Compound; Space group; Functional; Remark; Result
MgMnGe; P4/nmm; r2SCAN+rVV10; other calculations of this phase find no net moment; total magnetization per formula unit 3.49 μ_B
GdHBr2; P63/mmc; rVV10; other calculations of this phase find no net moment; net moment 7.0 μB/formula unit
Cu2Rh2Mn; P4/mmm, no. 123; DFT-PBE; -; net magnetic moment 0.00 μB/formula unit
Bi2O2(SO3); P1; r2SCANh; -; magnetic moment per formula unit 0.00 μB
Ca2FeO4; I41/acd; r2SCAN+U; -; total magnetic moment 4.00 μB/formula unit
Ni3Cr; Pmmm, no. 47; DFT-r2SCAN; "doubtful: it relaxed to a cell whose proportions differ from the given one's by over 8%; another spin order may be lower"; magnetic moment per formula unit 2.31 μB
ZrTiSi; I4/mmm; r2SCAN+rVV10; -; net magnetic moment 0.00 μB per formula unit
Se4S; P3221, no. 154; DFT-r2SCAN; -; net magnetic moment 0.00 μB/formula unit
CuTa2O6; P42/mnm; DFT-r2SCAN; other calculations of this phase find no net moment; total magnetic moment 1.00 μB per formula unit
Cu4Ni2PtCo; I4mm, no. 107; optB88-vdW; another spin order may be lower; net magnetic moment 2.37 μB per formula unit
ZnReSc; R3m, no. 160; DFT-r2SCAN; -; net magnetic moment 0.00 μB/formula unit
rock salt GeSe; Fm-3m, no. 225; HSEsol; -; magnetic moment per formula unit 0.00 μB
Ga7NiNd8O24; P-1, no. 2; r2SCAN+U; "4f moments left out; the magnetic order is undecided"; total magnetization per formula unit 1.00 μ_B
HgCs2O2; I4/mmm, no. 139; DFT-PBE; -; net moment 0.00 μB/formula unit
La5IrIn; P4/mmm; DFT-r2SCAN; -; magnetic moment per formula unit 0.00 μB
Zr(CO3)(OH)2; P21, no. 4; DFT-r2SCAN; -; magnetic moment 0.00 μB/formula unit
PtSc2S4; P21/c; r2SCAN+rVV10; -; net moment 0.00 μB/formula unit
CoLi3F6; C2/m, no. 12; r2SCAN+U; the magnetic order is undecided; magnetic moment per formula unit 0.00 μB
B2 MnNi; -; rSCAN; -; total magnetization per formula unit 4.79 μ_B
BaKSb; P-62m, no. 189; r2SCAN+rVV10; -; total magnetic moment 0.00 μB per formula unit
Th3BaAs4; P63/mmc, no. 194; r2SCAN+rVV10; -; net moment 0.00 μB/formula unit
Ta2ScC3; Immm, no. 71; DFT-r2SCAN; -; magnetic moment per formula unit 0.00 μB
Al3Cr; I4/mmm, no. 139; DFT-r2SCAN; not the ground state; magnetic moment per formula unit 2.58 μB
Ti5AgLi12Si6O29; P4mm, no. 99; DFT-HSE06; the magnetic order is undecided; magnetic moment 1.00 μB/formula unit
Al3Fe5; Cmmm, no. 65; HISS; -; magnetic moment 12.37 μB per formula unit
Ga3NiAc4O12; I4/mmm, no. 139; r2SCAN+U; -; total magnetic moment 0.00 μB per formula unit
vacancy-ordered double perovskite Cs2TeCl6; Fm-3m; r2SCAN+rVV10; -; net magnetic moment 0.00 μB per formula unit
PtHf; Pmma, no. 51; DFT-PBE; -; net moment per formula unit 0.00 μB
PtPd3Ni4; I4/mmm, no. 139; DFT-r2SCAN; -; total spin moment 5.06 μB per formula unit
Pd4S; P-421c; DFT-r2SCAN; -; magnetic moment 0.00 μB per formula unit
AuCu4Sc; F-43m, no. 216; DFT-r2SCAN; -; magnetic moment 0.00 μB per formula unit
NH4SF3; P1; r2SCAN+D4; -; magnetic moment 0.00 μB per formula unit